Calculated properties

1. Ga4 La2 Ni3 Rh1 in P-4m2, No. 115: r2SCAN meta-GGA electrons per atom (filled shells, La 5d) 2.2, band centre from the Fermi level (filled shells, La 5d) -2.65 eV, electrons per atom (filled shells, La 4f) 0.2, band centre from the Fermi level (filled shells, La 4f) -1.70 eV, electrons per atom (filled shells, Ni 3d) 8.9, band centre from the Fermi level (filled shells, Ni 3d) -1.85 eV
2. Ga1 Hf1 Ir1 Sc1 in P4mm, No. 99: r2SCAN meta-GGA electrons per atom (filled shells, Sc 3d) 1.9, band centre from the Fermi level (filled shells, Sc 3d) -2.70 eV, electrons per atom (filled shells, Hf 5d) 3.0, band centre from the Fermi level (filled shells, Hf 5d) -3.24 eV, electrons per atom (filled shells, Ir 5d) 8.0, band centre from the Fermi level (filled shells, Ir 5d) -3.41 eV
3. TiVMnCo in P4mm: r2SCAN meta-GGA electrons per atom (filled shells, Ti 3d) 3.0, band centre from the Fermi level (filled shells, Ti 3d) -2.19 eV, electrons per atom (filled shells, V 3d) 3.9, band centre from the Fermi level (filled shells, V 3d) -2.25 eV, electrons per atom (filled shells, Mn 3d) 6.0, band centre from the Fermi level (filled shells, Mn 3d) -1.89 eV
4. Ga1 Ni4 Ti3 in P4/mmm, No. 123: r2SCAN meta-GGA electrons per atom (filled shells, Ti 3d) 2.9, band centre from the Fermi level (filled shells, Ti 3d) -2.50 eV, electrons per atom (filled shells, Ni 3d) 8.8, band centre from the Fermi level (filled shells, Ni 3d) -2.49 eV, electrons per atom (filled shells, Ga 4s) 1.3, band centre from the Fermi level (filled shells, Ga 4s) -7.59 eV
5. C12H11Br4NO2 in P2_1, No. 4: r2SCAN+rVV10 electrons per atom (filled shells, N 2p) 3.5, band centre from the valence band top (filled shells, N 2p) -2.83 eV, electrons per atom (filled shells, Br 4p) 5.0, band centre from the valence band top (filled shells, Br 4p) -1.79 eV
6. Mg1 Pd4 V1 in P4/mmm, No. 123: r2SCAN meta-GGA electrons per atom (filled shells, V 3d) 3.7, band centre from the Fermi level (filled shells, V 3d) -1.76 eV, electrons per atom (filled shells, Pd 4d) 9.4, band centre from the Fermi level (filled shells, Pd 4d) -2.90 eV
7. Ti5NbRh6 in Immm: r2SCAN meta-GGA electrons per atom (filled shells, Ti 3d) 2.8, band centre from the Fermi level (filled shells, Ti 3d) -2.38 eV, electrons per atom (filled shells, Nb 4d) 4.3, band centre from the Fermi level (filled shells, Nb 4d) -2.09 eV, electrons per atom (filled shells, Rh 4d) 8.3, band centre from the Fermi level (filled shells, Rh 4d) -3.21 eV
8. K4AtBr3 in Cmmm: r2SCAN+rVV10 electrons per atom (filled shells, K 3p) 6.0, band centre from the valence band top (filled shells, K 3p) -12.43 eV, electrons per atom (filled shells, At 6p) 5.7, band centre from the valence band top (filled shells, At 6p) -0.55 eV, electrons per atom (filled shells, Br 4p) 5.8, band centre from the valence band top (filled shells, Br 4p) -1.41 eV
9. Co2 Rh1 Sn3 in Cmmm, No. 65: r2SCAN meta-GGA electrons per atom (filled shells, Sn 5p) 2.7, band centre from the Fermi level (filled shells, Sn 5p) -3.71 eV
10. RhPtSn in P63/mmc: r2SCAN meta-GGA electrons per atom (filled shells, Sn 5p) 2.5, band centre from the Fermi level (filled shells, Sn 5p) -4.47 eV
11. VZnSn4 in P4/mcc: r2SCAN meta-GGA electrons per atom (filled shells, V 3d) 4.1, band centre from the Fermi level (filled shells, V 3d) -1.52 eV, electrons per atom (filled shells, Zn 3d) 10, band centre from the Fermi level (filled shells, Zn 3d) -7.76 eV, electrons per atom (filled shells, Sn 5s) 1.6, band centre from the Fermi level (filled shells, Sn 5s) -6.96 eV
12. Ag2 Au3 Pt2 in C2/m, No. 12: r2SCAN meta-GGA electrons per atom (filled shells, Pt 5d) 9.1, band centre from the Fermi level (filled shells, Pt 5d) -2.69 eV, electrons per atom (filled shells, Ag 4d) 9.9, band centre from the Fermi level (filled shells, Ag 4d) -4.51 eV, electrons per atom (filled shells, Au 5d) 9.8, band centre from the Fermi level (filled shells, Au 5d) -4.28 eV
13. KLiVCl6 in C2: r2SCAN+U+rVV10 electrons per atom (filled shells, K 3p) 6.0, band centre from the valence band top (filled shells, K 3p) -11.67 eV, electrons per atom (filled shells, V 3d) 3.3, band centre from the valence band top (filled shells, V 3d) -2.70 eV, electrons per atom (filled shells, Cl 3p) 5.5, band centre from the valence band top (filled shells, Cl 3p) -1.93 eV
14. B2 Cs1 F8 in C2/m, No. 12: r2SCAN meta-GGA electrons per atom (filled shells, Cs 5p) 6.0, band centre from the valence band top (filled shells, Cs 5p) -3.17 eV, electrons per atom (filled shells, B 2p) 0.8, band centre from the valence band top (filled shells, B 2p) -4.07 eV, electrons per atom (filled shells, F 2p) 5.5, band centre from the valence band top (filled shells, F 2p) -2.00 eV
15. In3 Ti1 Zr12 in P4/mmm, No. 123: r2SCAN meta-GGA electrons per atom (filled shells, Zr 4d) 3.1, band centre from the Fermi level (filled shells, Zr 4d) -1.42 eV, electrons per atom (filled shells, Ti 3d) 2.7, band centre from the Fermi level (filled shells, Ti 3d) -1.14 eV, electrons per atom (filled shells, In 5s) 1.1, band centre from the Fermi level (filled shells, In 5s) -6.29 eV
16. Cu4 Mn1 Zn3 in R-3m, No. 166: r2SCAN meta-GGA electrons per atom (filled shells, Mn 3d) 5.6, band centre from the Fermi level (filled shells, Mn 3d) -3.25 eV, electrons per atom (filled shells, Cu 3d) 9.8, band centre from the Fermi level (filled shells, Cu 3d) -3.40 eV, electrons per atom (filled shells, Zn 3d) 10, band centre from the Fermi level (filled shells, Zn 3d) -7.65 eV
17. niobium pentoxide in C2, No. 5: r2SCAN meta-GGA electrons per atom (filled shells, Nb 4d) 2.5, band centre from the valence band top (filled shells, Nb 4d) -4.14 eV, electrons per atom (filled shells, O 2p) 4.8, band centre from the valence band top (filled shells, O 2p) -2.96 eV
18. ordered LiHf0.5Ti0.5PdIn in P-4m2, No. 115: r2SCAN meta-GGA electrons per atom (filled shells, In 5s) 1.1, band centre from the valence band top (filled shells, In 5s) -6.06 eV, electrons per atom (filled shells, In 5p) 2.8, band centre from the valence band top (filled shells, In 5p) -2.24 eV
19. Cr1 Ru2 Zn1 in P4/mmm, No. 123: r2SCAN meta-GGA electrons per atom (filled shells, Cr 3d) 5.0, band centre from the Fermi level (filled shells, Cr 3d) -2.50 eV, electrons per atom (filled shells, Ru 4d) 7.5, band centre from the Fermi level (filled shells, Ru 4d) -2.52 eV, electrons per atom (filled shells, Zn 3d) 9.9, band centre from the Fermi level (filled shells, Zn 3d) -6.96 eV
20. Dy1 In2 Ni1 in Cmcm, No. 63: r2SCAN meta-GGA electrons per atom (filled shells, In 5p) 2.3, band centre from the Fermi level (filled shells, In 5p) -2.87 eV
21. Na2(H2SeO3)(SeO4)·H2O in Cmc2_1, No. 36: r2SCAN meta-GGA electrons per atom (filled shells, H 1s) 0.4, band centre from the valence band top (filled shells, H 1s) -6.38 eV, electrons per atom (filled shells, Se 4p) 1.8, band centre from the valence band top (filled shells, Se 4p) -4.81 eV, electrons per atom (filled shells, O 2p) 4.9, band centre from the valence band top (filled shells, O 2p) -2.46 eV
22. Co2 V1 Zr1 in Pnma, No. 62: r2SCAN meta-GGA electrons per atom (filled shells, Zr 4d) 3.2, band centre from the Fermi level (filled shells, Zr 4d) -2.44 eV, electrons per atom (filled shells, V 3d) 3.9, band centre from the Fermi level (filled shells, V 3d) -2.18 eV, electrons per atom (filled shells, Co 3d) 7.9, band centre from the Fermi level (filled shells, Co 3d) -2.12 eV
23. Co16 Ge7 Nb6 in Fm-3m, No. 225: r2SCAN meta-GGA electrons per atom (filled shells, Ge 4p) 3.2, band centre from the Fermi level (filled shells, Ge 4p) -4.62 eV
24. Zr3FeGe2 in Pnma: r2SCAN meta-GGA electrons per atom (filled shells, Zr 4d) 3.1, band centre from the Fermi level (filled shells, Zr 4d) -1.95 eV, electrons per atom (filled shells, Fe 3d) 6.8, band centre from the Fermi level (filled shells, Fe 3d) -2.25 eV, electrons per atom (filled shells, Ge 4s) 1.3, band centre from the Fermi level (filled shells, Ge 4s) -9.11 eV
25. ordered LaPdSb0.5P0.5 in P-6m2, No. 187: r2SCAN meta-GGA electrons per atom (filled shells, La 5d) 1.9, band centre from the Fermi level (filled shells, La 5d) -3.15 eV, electrons per atom (filled shells, La 4f) 0.2, band centre from the Fermi level (filled shells, La 4f) -2.30 eV, electrons per atom (filled shells, Pd 4d) 9.3, band centre from the Fermi level (filled shells, Pd 4d) -3.65 eV
26. Ag2 Cu1 F6 Hg1 in P2_1/c, No. 14: r2SCAN+U electrons per atom (filled shells, Ag 4d) 9.9, band centre from the valence band top (filled shells, Ag 4d) -0.72 eV, electrons per atom (filled shells, Cu 3d) 9.1, band centre from the valence band top (filled shells, Cu 3d) -3.44 eV, electrons per atom (filled shells, Hg 5d) 9.9, band centre from the valence band top (filled shells, Hg 5d) -5.12 eV
27. BiRhO3 in Pnma: r2SCAN meta-GGA electrons per atom (filled shells, O 2p) 4.9, band centre from the valence band top (filled shells, O 2p) -4.36 eV
28. Ca1 Ir1 Si1 in P4/nmm, No. 129: r2SCAN meta-GGA electrons per atom (filled shells, Ir 5d) 8.2, band centre from the Fermi level (filled shells, Ir 5d) -3.63 eV, electrons per atom (filled shells, Si 3p) 3.3, band centre from the Fermi level (filled shells, Si 3p) -3.70 eV
29. C2 Nb6 Ni3 V3 in Imm2, No. 44: r2SCAN meta-GGA electrons per atom (filled shells, C 2p) 3.2, band centre from the Fermi level (filled shells, C 2p) -4.17 eV
30. BaRhGe in P4/nmm: r2SCAN+rVV10 electrons per atom (filled shells, Ba 5p) 6.0, band centre from the Fermi level (filled shells, Ba 5p) -14.14 eV, electrons per atom (filled shells, Rh 4d) 8.4, band centre from the Fermi level (filled shells, Rh 4d) -2.88 eV, electrons per atom (filled shells, Ge 4s) 1.6, band centre from the Fermi level (filled shells, Ge 4s) -8.81 eV
31. As4 Cu1 Ni3 Y2 in P-4m2, No. 115: r2SCAN meta-GGA electrons per atom (filled shells, Y 4d) 2.2, electrons per atom (filled shells, Ni 3d) 8.9, band centre from the Fermi level (filled shells, Ni 3d) -2.37 eV, electrons per atom (filled shells, Cu 3d) 9.7, band centre from the Fermi level (filled shells, Cu 3d) -3.75 eV, electrons per atom (filled shells, As 4s) 1.6
32. Ag2 Co1 F7 Ga1 in Imma, No. 74: r2SCAN+U electrons per atom (filled shells, Ag 4d) 10, band centre from the valence band top (filled shells, Ag 4d) -1.11 eV, electrons per atom (filled shells, Co 3d) 7.1, band centre from the valence band top (filled shells, Co 3d) -2.20 eV, electrons per atom (filled shells, Ga 4s) 0.4, band centre from the valence band top (filled shells, Ga 4s) -7.78 eV